First-principles data

crystal, space group, theory, result
orthorhombic Bi2 Ca3 O7, Cmc2_1, r2SCAN+rVV10, cell volume (48 atoms) 700.8 Å³
hexagonal Ba1 Ga2 Pd3, P6/mmm, AM05, cell volume 113.0 Å³; number of formula units Z 1
hexagonal Ca1 Ga6 La2, P6/mmm, r²SCAN, cell volume (Z = 1) 212.7 Å³; volume per atom 23.63 Å³
AcAg4Tl, F-43m, r²SCAN, cell volume 536.6 Å³; number of formula units Z 4
rhombohedral Ga1 In2 N5 Sc2, R3m, PET-OMat-S (machine-learned potential), cell volume (hexagonal axes) 353.4 Å³; number of formula units Z 3
BiVAl2O6, R3, GGA-PBE, cell volume (hexagonal axes) 317.7 Å³; number of formula units Z 3; volume per atom 10.59 Å³
monoclinic zinc tungstate, -, HSE, cell volume (12 atoms) 132.6 Å³
cubic Ga1 Ni1 Pt1 Ti1, F-43m, AM05, cell volume (Z = 4) 218.8 Å³
In3GaAl4N2P6, Cm, MACE-MPA-0 (machine-learned potential), cell volume 645.0 Å³; number of formula units Z 2
triclinic Mn1 O6 S1 Sr1, P-1, r2SCAN+U, cell volume (18 atoms) 221.8 Å³; volume per atom 12.32 Å³
ZnS, P63mc, r²SCAN, cell volume (32 atoms) 625.6 Å³
cubic Fe12 O20 Th1, F23, r²SCAN, cell volume (132 atoms) 1909 Å³
Ba2Sr3CaO6, C2, HSE, cell volume (24 atoms) 430.7 Å³
rhombohedral Al4 Co2 Nb1, R-3m, r²SCAN, "cell volume (hexagonal axes, 21 atoms) 295.5 Å³"
orthorhombic Al1 Cs2 H6 In1, Cmcm, r²SCAN, cell volume 923.2 Å³; number of atoms in the cell 40
rock-salt PbSe, Fm-3m, GGA-PBEsol, cell volume (Z = 4) 226.2 Å³